Simulation summary

Z phase (TaCrN), +1% biaxial strain in the (100) plane by MACE-MPA-0 (machine-learned potential) → strain energy E_s 2.987 meV atom⁻¹, average in-plane stress (σ_xx + σ_yy)/2 (tensile > 0) 4.302 GPa